Q: What does Boltzmann equation in r2SCAN give for TlAlGe2O6 [I41/a, tetragonal] (temperature: 300)?
A: The r2SCAN average phonon linewidth-to-frequency ratio at 300 K is 8.1 %.